Calculated properties

compound, symmetry, case, functional, result
Ag3BiTe3, #148, -, r2SCAN+rVV10, mean atomic volume 28 A^3/atom
LaCoGa4, #51, -, r2SCAN, shortest Co–Ga distance 2.28 angstrom; shortest La–Co distance 3.04 angstrom
ErNiBC, #129, -, r2SCAN, mean Bader charge on erbium atoms 1.82 e; mean Bader charge on nickel atoms -0.14 e; mean Bader charge on boron atoms 0.52 e; mean Bader charge on carbon atoms -2.20 e
Li2Mg2(SO4)3, #60, "point defect N(O), 8d: 0.18, 0.17, 0.74", r2SCAN with HSE06 band edges, photoluminescence linewidth at room temperature for recombination of a conduction-band electron with the defect in charge state 0 0.95 eV
Sr2MnUO6, #14, at T = 300 K, r2SCAN+U, κL along a 3.0 W m-1 K-1; lattice thermal conductivity along the b axis 2.8 W m-1 K-1; c-axis lattice thermal conductivity 3.1 W m-1 K-1
Cu2AuInS4, #121, -, r2SCAN, E_form -0.3 eV per atom
YbHg(110) (Pm-3m) on Tm2O3(110) (Ia-3), -, -, r2SCAN+rVV10, shortest nearest-neighbor distance across the interface 2.22 angstrom; interfacial dipole 1.82 eV
inverse perovskite La3InO, -, external pressure of 1.5 GPa, HSE06, mean atomic volume 26 A^3/atom